Calculated properties

formula, space group, method, result
Pb₃Sn₂Se₅, C2/m, DFT-r2SCAN, unit cell volume 572.5 Å³; number of atoms in the cell 20; volume per atom 28.62 Å³
MgNiSi, Pnma, DFT-r2SCAN, unit cell volume 168.7 Å³; number of formula units Z 4